With r2SCAN, we obtain for Sc5AsSe4 (space group Immm) a highest phonon energy ħω_max of 32 meV.